Calculated properties

Task: estimate the HSE06 result for Ag on Hf's site in monoclinic HfO2 (space group P21/c).
Answer: E(+1/0) - E_VBM 0.55 eV, E_CBM - E(+1/0) 5.17 eV, E(0/−1) - E_VBM 0.81 eV, E_CBM - E(0/−1) 4.91 eV, E(−1/−2) - E_VBM 1.99 eV and E_CBM - E(−1/−2) 3.72 eV

Task: estimate the r²SCAN with HSE06 band edges result for a vacant Al site in hexagonal La₃MgAlS₇ (space group No. 173) (remark: further charges may be stable).
Answer: E(−1/−3) - E_VBM 1.61 eV and E_CBM - E(−1/−3) 1.76 eV

Q: What does r²SCAN+rVV10 with HSE06 band edges give for Nb on Mo's site in WMoS4 (space group P-3m1)?
A: The E(0/−1) - E_VBM is 0.10 eV and the E_CBM - E(0/−1) is 1.25 eV.

Q: What does r²SCAN with HSE06 band edges give for an O-on-As substitution in chalcopyrite cadmium silicon arsenide?
A: The E(+1/−1) - E_VBM is 0.98 eV and the E_CBM - E(+1/−1) is 0.45 eV.

Q: What does DD-RSH-CAM give for the H interstitial in rhombohedral KErO₂ (space group No. 166) (remark: 4f levels left out)?
A: The E(+1/−1) - E_VBM is 5.04 eV and the E_CBM - E(+1/−1) is 2.30 eV.

Task: estimate the HSE06 result for Tm on Sr's site in Sr3Al2As4 (space group C2/c) (site 4e at 0 0.1 0.25) (remark: 4f levels left out).
Answer: E(+1/0) - E_VBM 1.74 eV and E_CBM - E(+1/0) 0.04 eV

Q: What does r²SCAN+rVV10 with HSE06 band edges give for a vacant Cu site in monoclinic BiCuO₂ (space group No. 11)?
A: The E(0/−1) - E_VBM is 0.04 eV and the E_CBM - E(0/−1) is 1.79 eV.

Q: What does HSE06 give for O vacancy in Li2Mg2P3O9N (space group P213) (site 12b at 0.01 0.89 0.21) (remark: further charges may be stable)?
A: The E(+2/0) - E_VBM is 2.67 eV, the E_CBM - E(+2/0) is 4.79 eV, the E(0/−1) - E_VBM is 6.09 eV, the E_CBM - E(0/−1) is 1.37 eV, the E(−1/−2) - E_VBM is 6.63 eV and the E_CBM - E(−1/−2) is 0.83 eV.